Pd2ZrAl [P63/mmc] was studied in r²SCAN, where its DOS at the Fermi level equals 0.68 per eV per atom. Within r²SCAN, SiO2 (silica) [I-4] is found to have a hole effective mass mh* in the (001) plane of 13 m_0 and a hole eff. mass (c direction) of 6.1 m_0. Within r²SCAN, Be50C19N8 [P-31m] is found to have an atomic volume of 7 Å3/atom. Ta2Ti2Ir3Rh [Fmmm] was studied in AM05, where its DOS within ~0.2 eV of EF equals 0.956 states/eV per atom. Within r2SCAN+U, Cr5O12 [Pbcn] is found to have a shear elastic modulus of 51 GPa and a modulus of elasticity in tension of 122 GPa. Within GGA-PBEsol, Pd4Sn2BiSb [I-4m2] (with the lattice vectors of Au4Sn2BiSb) is found to have a DOS within ~0.2 eV of EF of 0.544 states/eV per atom. BaCu2Ga3 [Cmcm] was studied in r²SCAN, where its real part of the dielectric constant at a wavelength of 633 nm equals -0.78 and its dielectric loss factor ε″ at 633 nm wavelength equals 27. CaFe2Si3 [Cmcm] was studied in r²SCAN, where its Neel temperature equals 538 K, its T_MFA equals 1070 K, its Weiss constant θ equals 690 K, its energy span of the magnon dispersion equals 757 meV, its maximum spin-wave velocity equals 63 km s⁻¹ and its slowest spin-wave velocity vsw equals 27 km s⁻¹.